| crystal | symmetry | theory | remark | result |
|---|---|---|---|---|
| Li2AgBiS4 | I-42m | optB88-vdW | doubtful | mean electron effective mass 0.34 m_e |
| Sm₈CrTe₁₃Cl | Cmc2₁, no. 36 | r2SCAN+rVV10 | - | resistivity times mean free path along worst axis 819 ×10⁻¹⁶ Ω m²; spin polarisation of current -12 % |
| barium copper phosphide (BaCu₂P₂) | P4/nmm, no. 129 | r²SCAN | - | lattice constant a 4.299 Å; lattice constant c 9.886 Å; density 5.932 g/cm³; mean distance to the nearest neighbour 2.604 Å; shortest distance from Cu to its first shell of neighbours 2.401 Å; longest distance from Cu to its first shell of neighbours 2.640 Å |
| indium hafnium iridium oxide (InHfIrO₆) | P4₂nm, no. 102 | r²SCAN | - | formation energy -2.03 eV/atom |